| compound | symmetry | case | method | remark | result |
|---|---|---|---|---|---|
| Ca₃AsN | Pnma, orthorhombic | vacancy on the N sublattice | r²SCAN with HSE06 band edges | further charges may be stable | zero phonon line (hole capture at charge +1) 0.90 eV; relaxation energy (hole capture at charge +1) 0.41 eV; mean phonon energy (hole capture at charge +1) 36 meV; lower bound on the Huang Rhys factor (hole capture at charge +1) 11.5; classical barrier to nonradiative capture (hole capture at charge +1) 0.15 eV; emission peak if radiative (hole capture at charge +1) 0.49 eV |
| NaLi₃(NH₂)₄(001) surface | I4̄, tetragonal | half a plane of Na termination above 2 H, from the bulk band edges | DFT (r2SCAN) | - | surface electron affinity 1.0 eV |
| CdHgZn₂S₄ | R3m, rhombohedral | [112̄0] axis strained uniaxially by -1.5% | MACE-MPA-0 (machine-learned potential) | without LO-TO splitting | highest zone-center phonon 309 cm-1 |
| K₄O(NO₂)₂ | Ccce, orthorhombic | - | r²SCAN shifted to the HSE06 gap | - | refractive index at long wavelengths 1.60; electronic permittivity 2.55; refractive index at 589 nm 1.48; birefringence at long wavelengths 0.064; birefringence at 589 nm 0.058; onset of direct absorption at 1 per μm 1.51 eV |
| Mg₄ZnO₅ | Immm, orthorhombic | -3% (010) biaxial strain | DD-PBE0 | - | computed band gap 6.8 eV |
| Sr₄SbPO | I4mm, tetragonal | - | hybrid DFT (HSE06) | - | computed band gap 1.8 eV |
| PbMnWO₆ | P312, trigonal | - | DFT (r2SCAN) | - | density 7.467 g/cm³; mean distance to the nearest neighbour 1.973 Å; lattice constant a 5.103 Å; lattice constant c 5.344 Å; mean distance from the Pb site to its 6 nearest neighbours 2.534 Å |
| Sr₂FeAsO₆ | Fm3̄m, cubic | - | r²SCAN+U | - | rms displacement along one axis at 298 K (Sr) 0.073 Å; rms displacement along one axis at 298 K (Fe) 0.060 Å; rms displacement along one axis at 298 K (As) 0.049 Å; rms displacement along one axis at 298 K (O) 0.085 Å |
| Zr₂Au₃Al₄ | Cmce, orthorhombic | - | DFT (r2SCAN) | - | interband ε2 (0.5 eV) 58; interband ε2 (0.75 eV) 43; interband ε2 (1 eV) 35; interband ε2 (1.25 eV) 27; interband ε2 (1.5 eV) 27; interband ε2 (2 eV) 17 |
| Sc₃Ni₂Sn₄ | C2/m, monoclinic | - | DFT (r2SCAN) | - | mean Bader charge (Sc) 1.49 e; mean Bader charge (Ni) -0.65 e; mean Bader charge (Sn) -0.79 e |
| rock-salt TaC | Fm-3m | Cd substituting for Ta, 1 in 27 | PET-OMat-S (machine-learned potential) | - | substitution energy 5.2 eV |
| SrPt2CuGa | I-4m2 | Ag substituting for Cu, 1 in 5 | BEEF-vdW | doubtful: it includes the strain energy of another functional's geometry | substitution energy 0.3 eV |
| BaCa₃Pd | - | (101̄0) slab, thickness ≈ 14 Å, indices referred to the ordered cell, Eu substituted for the outermost Ba | hybrid DFT (HSE06) | - | computed band gap 0.0 eV |
| YPd2Si2 | I4/mmm | - | DFT (r2SCAN) | - | reflectance (450 nm) 41 %; reflectance (550 nm) 50 %; reflectance (633 nm) 59 %; reflectance (650 nm) 59 % |
| Nb₃SI₃Br₃Cl | P3m1, trigonal | - | r²SCAN+rVV10 | - | mean Bader basin volume (Nb) 14.4 Å³; mean Bader basin volume (S) 25.1 Å³; mean Bader basin volume (I) 37.5 Å³; mean Bader basin volume (Br) 31.3 Å³; mean Bader basin volume (Cl) 27.9 Å³ |
| ZrVCl₆ | P3̄1c, trigonal | temperature: 300 | Boltzmann equation in r²SCAN+D3 | without scattering by spins | mean lattice thermal conductivity at 300 K by the Boltzmann equation in r2SCAN 2.27 W/(m K); lattice thermal conductivity in its worst direction at 300 K by the Boltzmann equation in r2SCAN 0.70 W/(m K); ratio of the best direction's lattice thermal conductivity to the worst's at 300 K by the Boltzmann equation in r2SCAN 4.36 |
| KLaTaMoO6 | P1 | - | DFT (r2SCAN) | - | largest atomic moment 1.47 μB; magnetisation 0.00 T; lead of parallel spins over the best other order -84 meV per magnetic atom |
| TaW₂Si₆ | C222, orthorhombic | - | MACE-MPA-0 (machine-learned potential) | - | shear modulus (Hill average) 181.8 GPa; Young's modulus (Hill average) 454.1 GPa; Poisson's ratio (Hill average) 0.249; longitudinal speed of sound in a polycrystal 7.512 km/s; transverse speed of sound in a polycrystal 4.341 km/s; elastic Debye temperature 599.3 K |
| MnSeS | R3m, rhombohedral | temp. 600 K | r²SCAN+rVV10 | - | median speed (heat carriers along the best direction) 2.4 km/s; median lifetime (heat carriers along the best direction) 9.3 ps |
| Ti₄GaAl₅ | P4/m, tetragonal | - | DFT (r2SCAN) | - | elastic constant (C16) 1.8 GPa |
| Zn2Al5 | C2/c | - | DFT (r2SCAN) | - | permittivity at 633 nm (ε1) -54; permittivity at 633 nm (ε2) 33 |
| GaSe₂ | P1, triclinic | - | r²SCAN and r²SCAN+rVV10 | - | highest polar longitudinal frequency 305 cm-1 |
| Na2CuMnI6 | R3 | - | r²SCAN+U+rVV10 | - | mean Bader basin volume (Na) 9.9 Å³; mean Bader basin volume (Cu) 19.2 Å³; mean Bader basin volume (Mn) 13.4 Å³; mean Bader basin volume (I) 48.5 Å³ |
| AgSn₂Se₃S | R3̄m, rhombohedral | - | r²SCAN+rVV10 | - | volume 25 Å³/atom |